{"formula": "NaTl-type LiCd", "sg": "Fd-3m", "xc": "DFT-r2SCAN", "interband imaginary permittivity ε″ at 3 eV": 7.9, "interband imaginary permittivity ε″ at 5 eV": 2.4}
{"formula": "Th3Si2", "sg": "P4/mbm", "xc": "DFT-r2SCAN", "interband imaginary permittivity ε″ at 0.5 eV": 78, "interband imaginary permittivity ε″ at 0.75 eV": 60, "interband imaginary permittivity ε″ at 1 eV": 43, "interband imaginary permittivity ε″ at 1.25 eV": 47, "interband imaginary permittivity ε″ at 1.5 eV": 40, "interband imaginary permittivity ε″ at 2 eV": 25}